Calculated properties

DFT-PBEsol run on AuCuIn2Te4 [I-4] finished: unit cell volume (16 atoms) = 496.7 Å³, volume per atom = 31.04 Å³
MACE-MPA-0 (machine-learned potential) run on BaSrCd2 [R3m] finished: unit cell volume (hexagonal axes) = 515.5 Å³, number of formula units Z = 3
PET-OMat-S (machine-learned potential) run on Sc2Ti2Cu8In3Ga [I4/mmm] finished: unit cell volume = 518.4 Å³, number of formula units Z = 2
r²SCAN+rVV10 run on SrAu4S3 [P2_1/m] finished: unit cell volume (80 atoms) = 1869 Å³
hybrid DFT (HSE06) run on AuInSe2 [Fmm2] finished: unit cell volume (32 atoms) = 950.0 Å³, volume per atom = 29.69 Å³
PET-OMat-S (machine-learned potential) run on TiSi6C7 [R3m] finished: unit cell volume (hexagonal axes, Z = 3) = 457.2 Å³
MACE-MPA-0 (machine-learned potential) run on NiCu3Ru5 [Imm2] finished: unit cell volume = 232.4 Å³, number of atoms in the cell = 18
AM05 run on orthorhombic perovskite LaGaO3 finished: unit cell volume (20 atoms) = 235.8 Å³
DFT (r2SCAN) run on Ir2Zn3 [R-3m] finished: unit cell volume (hexagonal axes) = 205.7 Å³, number of atoms in the cell = 15, volume per atom = 13.71 Å³
DFT-PBE run on YAlF6 [P4/mmm] finished: unit cell volume (8 atoms) = 133.0 Å³
DFT (r2SCAN) run on YZr36Ni11N12 [Pmm2] finished: unit cell volume = 983.4 Å³, number of formula units Z = 1
DFT-PBEsol run on InGa4Sb5 [I-4m2] finished: unit cell volume = 595.2 Å³, number of atoms in the cell = 20